Simulation summary

Crystal	Space group	Functional	Unit cell volume [Å³]	Number of atoms in the cell
LuGaO3	P63/mmc	PBE	123.8	10
BiGa2AlN4	I-4	r2SCAN	209.6	16